Computed values

- Zn2Si2As3P (C2), Co on Zn's site: r2SCAN with HSE06 band edges zero phonon line (hole capture at charge -1) 1.17 eV, relaxation energy (hole capture at charge -1) 0.16 eV, mean phonon energy (hole capture at charge -1) 27 meV, lower bound on the Huang Rhys factor (hole capture at charge -1) 5.8, classical barrier to nonradiative capture (hole capture at charge -1) 1.65 eV, emission peak if radiative (hole capture at charge -1) 1.01 eV
- spinel Si3N4, nitrogen monovacancy: r2SCAN with HSE06 band edges zero phonon line (electron capture at charge +2) 3.37 eV, relaxation energy (electron capture at charge +2) 1.05 eV, mean phonon energy (electron capture at charge +2) 77 meV, lower bound on the Huang Rhys factor (electron capture at charge +2) 13.6, classical barrier to nonradiative capture (electron capture at charge +2) 1.29 eV, emission peak if radiative (electron capture at charge +2) 2.32 eV
- Lu3B5O12 (Pmna), Zr on Lu's site, site 4e at 0.13 0 0: r2SCAN with HSE06 band edges zero phonon line (hole capture at charge 0) 4.90 eV, relaxation energy (hole capture at charge 0) 0.91 eV, mean phonon energy (hole capture at charge 0) 97 meV, lower bound on the Huang Rhys factor (hole capture at charge 0) 9.3, classical barrier to nonradiative capture (hole capture at charge 0) 4.41 eV, emission peak if radiative (hole capture at charge 0) 3.99 eV
- Sr5CaAl2O8F2 (Fmm2), lithium-for-strontium substitution, crystallographic site 8d, x/a = 0.17, y/b = 0, z/c = 0.34: r2SCAN with HSE06 band edges (remark: further charges may be stable) zero phonon line (electron capture at charge 0) 4.84 eV, relaxation energy (electron capture at charge 0) 1.45 eV, mean phonon energy (electron capture at charge 0) 52 meV, lower bound on the Huang Rhys factor (electron capture at charge 0) 27.9, classical barrier to nonradiative capture (electron capture at charge 0) 1.98 eV, emission peak if radiative (electron capture at charge 0) 3.39 eV